Simulation summary

HSE06 predicts that InSbO₄ (indium antimonate) (P2₁/c, no. 14) has a clamped-ion dielectric permittivity ε(∞) of 3.93, a n of 1.98, an optical birefringence of 0.086, a below-gap reflectance of 0.109 and a high-frequency polarizability α∞ of 8.65 Å³ per formula unit.

r²SCAN+rVV10 shifted to the HSE06 gap predicts that Fr(NH₃)₂NH₂ (C222₁, no. 20) has a long-wavelength refractive index of 1.63, a clamped-ion dielectric permittivity ε(∞) of 2.67, a refractive index at 589 nm of 1.66, a long-wavelength birefringence of 0.074, a Δn at 589 nm of 0.097 and an Abbe no. of 31.

r²SCAN with HSE06 band edges gives the point defect V_{C} in Al₄CO₄ (aluminium tetraoxycarbide) (Cmc2₁, no. 36) (at the chemical potential limit most favorable to the defect) (remark: further charges may be stable) an E_f(q = +2, EF = E_VBM) of -1.36 eV, an E_f(q = +1, EF = E_VBM) of 0.96 eV, an E_f(q = 0, EF = E_VBM) of 4.17 eV, an E_f(q = -1, EF = E_VBM) of 8.55 eV and an E_f(q = -2, EF = E_VBM) of 13.82 eV.

r2SCAN predicts that the (10-11) surface of Hf2TlC (P63/mmc) (ending in Hf over C) has a work function of 3.50 eV.